DFT results

According to SCAN+rVV10, Al2InGaSe2S2 in Cm, No. 8 has a unit cell volume of 388.7 Å³ and a number of formula units Z of 2.
At the DFT-r2SCAN level, NbMoCu2Al4 in P-4m2, No. 115 shows a unit cell volume (Z = 1) of 116.7 Å³.
At the DFT-PBEsol level, MgLa2GeO6 in P4/mmm shows a unit cell volume (Z = 1) of 114.7 Å³.
At the DFT-PBEsol level, Mn2Ru2Rh2SiGe in P-4m2, No. 115 shows a unit cell volume of 103.7 Å³ and a number of formula units Z of 1.
At the r²SCAN+rVV10 level, TiSBr in F-43m shows a unit cell volume of 1044 Å³ and a number of formula units Z of 16.
According to r²SCAN+D3(BJ), CsKScBiTe4 in P2/m, No. 10 has a unit cell volume (Z = 1) of 289.9 Å³.
At the PET-MAD-S 1.6 (machine-learned potential) level, SrCaPtCu in F-43m, No. 216 shows a unit cell volume (Z = 4) of 372.5 Å³.
At the DFT-r2SCAN level, β-ReO2 shows a unit cell volume of 124.8 Å³, a number of atoms in the cell of 12 and a volume per atom of 10.40 Å³.
At the DFT (LDA) level, TiNiGe2 in P4/nmm, No. 129 shows a unit cell volume of 110.1 Å³ and a number of atoms in the cell of 8.
At the DFT-r2SCAN level, InS in Fm-3m, No. 225 shows a unit cell volume (8 atoms) of 178.9 Å³.
At the DFT-PBEsol level, Ba4SSe3 in R-3m, No. 166 shows a unit cell volume (hexagonal axes) of 821.4 Å³ and a number of formula units Z of 3.
At the PET-OMAD-S (machine-learned potential) level, ordered In0.5Ga1.5AsN in Pm, No. 6 shows a unit cell volume of 139.0 Å³ and a number of atoms in the cell of 8.
At the r²SCAN+rVV10 level, CsLaTe4 in P4/nbm, No. 125 shows a unit cell volume (12 atoms) of 471.6 Å³.
According to DFT-PBEsol, HfTa6Mo2 in C2/m, No. 12 has a unit cell volume of 313.9 Å³ and a number of atoms in the cell of 18.
At the DFT-r2SCAN level, LuPd2Bi in Fm-3m, No. 225 shows a unit cell volume of 317.0 Å³, a number of atoms in the cell of 16 and a volume per atom of 19.81 Å³.
According to optB88-vdW, Ag2Ga3Sn in C2/m, No. 12 has a unit cell volume (Z = 2) of 245.9 Å³.
At the DFT-r2SCAN level, MgSn2Se3 in Immm, No. 71 shows a unit cell volume of 304.2 Å³ and a number of atoms in the cell of 12.
At the vdW-DF-cx level, face-centered cubic Pd shows a unit cell volume of 58.64 Å³ and a number of atoms in the cell of 4.
At the DFT (LDA) level, HfTiZnGa in I-4m2 shows a unit cell volume (8 atoms) of 125.8 Å³.
According to MACE-MPA-0 (machine-learned potential), SnPb2Ge3 in I-4m2, No. 119 has a unit cell volume of 371.2 Å³, a number of formula units Z of 2 and a volume per atom of 30.94 Å³.
At the r²SCAN+rVV10 level, Cs2BH4 in P3m1, No. 156 shows a unit cell volume of 206.7 Å³ and a number of formula units Z of 1.
According to DFT-r2SCAN, Fe7Co3PdNi3 in P4mm (remark: doubtful: it relaxed to a cell whose proportions differ from the given one's by over 8%) has a unit cell volume of 164.8 Å³ and a number of atoms in the cell of 14.
At the DFT-PBEsol level, Fe2Co3Pt in P-3m1, No. 164 shows a unit cell volume (6 atoms) of 69.64 Å³.
At the DFT-HSE06 level, Cs2KZrOH5 in I4mm, No. 107 shows a unit cell volume of 418.6 Å³ and a number of formula units Z of 2.
At the SevenNet-l3i5 (machine-learned potential) level, BaTeO3 in P2_1/m, No. 11 shows a unit cell volume (10 atoms) of 195.8 Å³.
According to r²SCAN+rVV10, Zn2HfO4 in C2/m, No. 12 has a unit cell volume (Z = 2) of 173.7 Å³.
According to DFT-PBE, bcc Ba (remark: doubtful) has a unit cell volume (2 atoms) of 126.9 Å³.
At the PET-OMat-S+D3(BJ) (machine-learned potential) level, CdHgI4 in P-4m2, No. 115 shows a unit cell volume of 241.7 Å³, a number of formula units Z of 1 and a volume per atom of 40.28 Å³.
According to DFT-PBEsol, YZrN2 in C2/m, No. 12 has a unit cell volume of 102.8 Å³, a number of atoms in the cell of 8 and a volume per atom of 12.85 Å³.
At the rev-vdW-DF2 level, FeBNP in P-6m2, No. 187 (remark: not the ground state) shows a unit cell volume of 46.94 Å³ and a number of formula units Z of 1.
According to DFT-PBEsol, wurtzite ZnSe has a unit cell volume (4 atoms) of 89.29 Å³.
At the rev-vdW-DF2 level, HgCdSe2 in R3m, No. 160 shows a unit cell volume (hexagonal axes) of 725.5 Å³ and a number of formula units Z of 6.